DFT results

* Hf$_{2}$TiC$_{3}$ (space group Immm, #71): SevenNet-0 (machine-learned potential) unit cell volume (Z = 2) 142.3 Å³
* Au$_{2}$CdSiTe$_{4}$ (space group I$\bar{4}$2m, #121): PBEsol unit-cell volume 482.8 Å³, number of atoms in the cell 16